Computed values

Compound & Space group & System & Functional & Remark & Defect formation energy at the valence band maximum (q = +2) [eV] & Defect formation energy at the valence band maximum (q = +1) [eV] & Defect formation energy at the valence band maximum (q = 0) [eV] \\
\hline
PtIn6Ge2O9 & Fm-3m & O vacancy, site 4b at 0.5 0.5 0.5, in the growth that favours it most & r2SCAN with HSE06 band edges & further charges may be stable & -2.03 & -0.36 & 1.62 \\